Computed values

| Compound | Symmetry | Case | measured | Method | Remark | Result |
|---|---|---|---|---|---|---|
| SrGaAs | Pnma | holes | - | HSE06 + spin-orbit coupling | - | (S²σ/τ)_max at room temperature 6.8 ×10¹⁰ W/(m K² s); (S²σ/τ)_max at T = 600 K 19 ×10¹⁰ W/(m K² s); (S²σ/τ)_max at T = 900 K 25 ×10¹⁰ W/(m K² s) |
| 1T-hafnium diselenide | P-3m1 | uniaxial strain ∥ [11-20]: -2.4% | - | DFT (LDA) | - | energy relative to the unstrained structure 5.243 meV/atom; uniaxial stress (+ tensile, − compressive) -2.748 GPa |
| MgVP4O12 | C2/c | - | - | r2SCAN+U | - | E_hull 8 meV/atom; mass per unit volume 2.99 g/cm^3 |
| IGZO | P2/m | Si-on-Ga substitution next to a Zn-site vacancy (SiGa–VZn), atomically ordered alloy | - | DFT-r2SCAN | - | metastable transition level ε(+1/0) measured from the VBM -0.20 eV; metastable transition level ε(0/-1) measured from the VBM 0.16 eV |
| P63/mmc WSe2(0001) on F-43m BAs(111)A, fit 2 | - | - | - | r2SCAN+rVV10 | - | work per unit area to separate the interface into two free surfaces 0.631 J m-2; minimum distance across the interface d_min 2.12 Å; interface dipole -0.0357 eV |
| Ba2Ca2As2O | I4/mmm | - | - | r2SCAN + spin-orbit coupling | The undoped crystal's own electrons and holes change the coefficient by 10 μV/K or more up to 10¹⁸ per cm³ at 900 K, and the second set's often at heavier doping and lower temperature too. Those values hang on the gap, and on giving electrons and holes the same relaxation time. r2SCAN usually makes a gap too narrow. HSE06 gives these bands a gap of 0.97 eV | intrinsic Seebeck coefficient along the a axis at 600 K -85 uV/K; intrinsic Seebeck coefficient along the a axis at 900 K -93 uV/K; Seebeck tensor component Scc at 600 K without doping -168 uV/K; Seebeck tensor component Scc at 900 K without doping -141 uV/K |
| CsNa2Li4B7O14 | P-1 | - | - | DFT-r2SCAN | - | elastic shear modulus 28.4 GPa; E-modulus 73.3 GPa; Poisson ratio (ν) 0.29; mass per unit volume 2.76 g/cm^3; hydrostatic bulk modulus 55.5 GPa; universal anisotropy factor AU 1.4 |
| Ca2ScUO6 | P21/c | - | - | r2SCAN+U | - | energy separation to the next valence band of the same spin 0.00 eV; absolute VBM↑–VBM↓ separation 1.29 eV |
| Rb(H2Se)(SeH) | Cmc21 | - | - | r2SCAN+rVV10 | - | E_hull 29 meV/atom; crystal binding energy relative to isolated atoms 2.60 eV per atom; mass per unit volume 3.08 g/cm^3 |
| CaAgBiF6 | P42nm | - | - | DFT-r2SCAN | - | calculated smallest direct gap 3.77 eV; calculated Eg (with SOC) 3.11 eV |
| ScAlGa | Cmcm | - | - | PET-OMat-S (machine-learned potential) | - | Voigt–Reuss–Hill shear modulus 41.91 GPa; Hill Young's modulus EH 106.9 GPa; Poisson's ratio (Voigt–Reuss–Hill average) 0.276; longitudinal sound velocity vl (polycrystalline) 5.643 km/s; transverse sound velocity vt of the polycrystalline aggregate 3.139 km/s; Debye temperature from elastic wave velocities 394.0 K |
| Fe4CoIr | C2/m | - | - | DFT-r2SCAN | - | magnitude of the Fe spin magnetic moment with spin-orbit coupling 3.04 μ_B; magnitude of the Co spin magnetic moment with spin-orbit coupling 2.02 μ_B; magnitude of the Ir spin magnetic moment with spin-orbit coupling 0.81 μ_B; total spin magnetic moment with spin-orbit coupling 14.39 μB per formula unit |
| Tl4AcNp3O12 | C2/m | - | - | r2SCAN+U | - | mean atomic volume 17.0 Å³/atom |
| cobalt aluminum oxide | Fd-3m | temperature: 600 K | - | r2SCAN+U | - | 100 × F_cubic/F_harmonic at classical thermal displacements 18; % of heat-carrying phonon scattering from 4ph processes 6; coherences' conductivity κC as a percentage of total lattice thermal conductivity 9 |
| TiTaPdPt | P4mm | - | - | DFT-r2SCAN | - | mean atomic volume 16.1 Å³/atom |
| Mg3IrO6 | R-3 | -1% biaxial strain in the (0001) plane | - | DFT-PBEsol | - | mean atomic volume 10.7 Å³/atom |
| aluminum diboride | P6/mmm | - | - | optB86b-vdW | - | mean atomic volume 8.6 Å³/atom |
| BaLaNiO4 | I4mm | - | - | r2SCAN+U | - | 400–700 nm absorption cross section per volume of a sphere in water in the small-particle limit 9.6 μm²/μm³; 700–1350 nm absorption cross section per volume of a sphere in water in the small-particle limit 14 μm²/μm³ |
| NaCu3O2 | Ibam | - | - | DFT-HSE06 | - | calculated VBM–CBM gap 2.31 eV |
| Ba2GaSbO | P21/m | - | - | DFT-HSE06 | - | calculated smallest direct gap 0.69 eV; calculated Eg (with SOC) 0.50 eV; calculated minimum direct band gap with spin-orbit coupling 0.67 eV |
| hollandite-type BaRu6O12 | - | temperature: 300 K | - | DFT-r2SCAN | - | 100 × F_cubic/F_harmonic at classical thermal displacements 16; % of heat-carrying phonon scattering from 4ph processes 7 |
| Ca2Al2Se5 | P-3m1 | - | - | PBEsol+D3(BJ) | - | lowest Γ-point phonon frequency excluding acoustic modes (imaginary reported as negative) 33.88 cm^-1 |
| 6H-perovskite Ba3LaRu2O9 | - | - | - | r2SCAN shifted to the HSE06 gap | - | refractive index at 589 nm (E ⊥ c) 2.11; refractive index for 589 nm light polarised parallel to the c-axis 2.73 |
| AcAgMo2O8 | P-3m1 | - | - | DFT-r2SCAN | - | ΔEf -2.25 eV per atom |
| UPb | I41/amd | - | - | DFT-r2SCAN | - | Im ε_inter at ħω = 0.5 eV 46; Im ε_inter at ħω = 0.75 eV 35; Im ε_inter at ħω = 1 eV 31; Im ε_inter at ħω = 1.25 eV 26; Im ε_inter at ħω = 1.5 eV 25; Im ε_inter at ħω = 2 eV 26 |
| In2C3N6 | C2/m | on the lattice of Y2C3N6 | - | DFT-r2SCAN | - | lowest Γ-point phonon frequency excluding acoustic modes (imaginary reported as negative) -153.2 cm^-1 |
| Ni7Pd2B8 | C2/m | - | - | DFT-r2SCAN | - | mass per unit volume 7.92 g/cm^3; crystal binding energy relative to isolated atoms 5.52 eV per atom; D(EF) 0.292 per eV per atom |
| TmFe2O4 | C2/m | - | - | r2SCAN+U | - | ratio of bulk modulus to shear modulus 2.63; longitudinal sound velocity 6.16 km/s; shear-wave speed cs 3.10 km/s; mean acoustic wave velocity 3.47 km/s; θD 448 K; κ_min 1.3 W/(m·K) |
| LiIO3 | P63 | +2% uniaxial strain along [0001] | unstrained LiIO3 (P63): density 4.502 g/cm³ (305 K); unstrained LiIO3 (α, P63): a = 5.482, c = 5.171 Å (298 K) | DFT-PBEsol | - | a-axis lattice constant 5.395 Å; unit-cell edge length c 5.164 Å; mass per unit volume 4.641 g/cm^3; ⟨dNN⟩ 1.881 Å; minimum first-shell distance around I 1.832 Å; distance from I to its farthest first-shell neighbor 1.832 Å |
| alpha-Sr2VO4 | I4/mmm | Sc-on-vanadium substitution (Sc_V), sublattice concentration 1/5 | - | DFT-PBEsol | - | D(E) averaged from about 0.4 eV below to about 0.4 eV above EF 0.259 states/eV per atom; near-EF spin polarization 57.34 %; net spin magnetization integrated over the cell 2.266 μ_B; maximum spin magnetic moment on a single atom 0.434 μ_B |
| CoPt7 | Fm-3m | - | - | HISS | - | total magnetic moment per atom 0.70 μB per atom |
| B2 potassium chloride | - | - | - | r2SCAN+rVV10 | - | mean Bader charge on potassium atoms 0.85 e; mean Bader charge on chlorine atoms -0.85 e |